First-principles data

MS2 predicts that CaAg2In (P4/mmm) has a volume of the conventional unit cell of 87.00 Å³ and a number of atoms in the cell of 4.